Q: What does r2SCAN meta-GGA give for rhombohedral Cs₃(B₁₂H₁₂)I in R-3m, rhombohedral (absolute temperature 300 K)?
A: The 50% quantile of the κ_L-weighted phonon frequency distribution for a 100 nm grain size is 40 1/cm.

Task: estimate the r²SCAN+U result for trigonal MnInMoF₆ in P-31c, trigonal (absolute temperature 300 K).
Answer: 50% quantile of the κ_L-weighted phonon frequency distribution for a 100 nm grain size 45 1/cm and 90% quantile of the κ_L-weighted phonon frequency distribution for a 100 nm grain size 241 1/cm

Task: estimate the r2SCAN meta-GGA result for AlVMoO7 in Pnma (at 300 K).
Answer: 50% quantile of the κ_L-weighted phonon frequency distribution for a 100 nm grain size 94 1/cm and 90% quantile of the κ_L-weighted phonon frequency distribution for a 100 nm grain size 367 1/cm

Q: What does r2SCAN meta-GGA give for D022 TiAl₃ (absolute temperature 300 K)?
A: The 50% quantile of the κ_L-weighted phonon frequency distribution for a 100 nm grain size is 222 1/cm and the 90% quantile of the κ_L-weighted phonon frequency distribution for a 100 nm grain size is 301 1/cm.

Q: What does r2SCAN meta-GGA give for Sr2Bi2O5 in P21/m (at 300 K)?
A: The 50% quantile of the κ_L-weighted phonon frequency distribution for a 100 nm grain size is 46 1/cm and the 90% quantile of the κ_L-weighted phonon frequency distribution for a 100 nm grain size is 166 1/cm.

Task: estimate the r2SCAN meta-GGA result for hexagonal Tb₃WO₆(BO₃) in P6₃, hexagonal (absolute temperature 300 K).
Answer: 50% quantile of the κ_L-weighted phonon frequency distribution for a 100 nm grain size 57 1/cm and 90% quantile of the κ_L-weighted phonon frequency distribution for a 100 nm grain size 204 1/cm

Q: What does r²SCAN+U give for Ca2AlVO5 in Cm (at 300 K)?
A: The 50% quantile of the κ_L-weighted phonon frequency distribution for a 100 nm grain size is 110 1/cm and the 90% quantile of the κ_L-weighted phonon frequency distribution for a 100 nm grain size is 436 1/cm.

Q: What does r²SCAN+rVV10 give for monoclinic Cs₃LaY₂S₆ in C2/m, monoclinic (absolute temperature 600 K)?
A: The 50% quantile of the κ_L-weighted phonon frequency distribution for a 100 nm grain size is 46 1/cm and the 90% quantile of the κ_L-weighted phonon frequency distribution for a 100 nm grain size is 133 1/cm.